Calculated properties

We ran PET-MAD-S 1.6+D3(BJ) (machine-learned potential) on Ge1 N4 Si2 in #9 and found that its cell volume is 280.0 Å³, its number of atoms in the cell is 28 and its volume per atom is 9.999 Å³.